Simulation summary

At the SevenNet-l3i5 (machine-learned potential) level, Mg1 Nb1 Zn2 (#123) shows a lowest zone-center optical phonon frequency (negative if imaginary) of 113.8 cm⁻¹.